## NaYNiH6 (space group F-43m)
r²SCAN results
reflectance (λ = 450 nm): 30 %
reflectance (λ = 550 nm): 20 %
reflectance (λ = 633 nm): 23 %
reflectance (λ = 650 nm): 27 %

## CsKAg2ZrS4 (space group No. 3)
HSE06 results
theoretical bandgap: 2.91 eV